Computed values

Within r2SCAN, CaY2Sc (space group R3m) is found to have a net magnetic moment μ of 0.0 μB per atom.
Holes in Zr4O5N2 (space group I4cm) was studied in HSE06 + spin-orbit coupling, where its thermopower S with 1e+18 carriers/cm³ at 600 K equals 731 uV/K, its thermopower S with 1e+19 carriers/cm³ at 600 K equals 533 uV/K, its thermopower S with 1e+20 carriers/cm³ at 600 K equals 335 uV/K and its thermopower S with 1e+21 carriers/cm³ at 600 K equals 138 uV/K.
Within r2SCAN, Cd3Se2Te (space group P3m1) is found to have a lowest ω_opt(Γ) (< 0 if imaginary) of 27.46 1/cm, a lattice thermal conductivity at 300 K, averaged over x, y and z of 4.914 W/mK, a phonon thermal conductivity perpendicular to the c-axis at 300 K of 4.909 W/mK, a κL along the c axis at 300 K of 4.925 W/mK and a mean κ_lat of the monoisotopic crystal at T = 300 K of 4.982 W/mK.
GaPSe2S2 (space group P1) was studied in r2SCAN+rVV10 and r2SCAN (remark: signs depend on the cell's orientation), where its piezoelectric modulus d31 equals -1.2 pC/N, its piezoelectric modulus d32 equals 2.5 pC/N, its piezoelectric modulus d33 equals -0.9 pC/N, its piezoelectric modulus d34 equals 0.8 pC/N, its piezoelectric modulus d35 equals -2.6 pC/N and its piezoelectric modulus d36 equals 7.1 pC/N.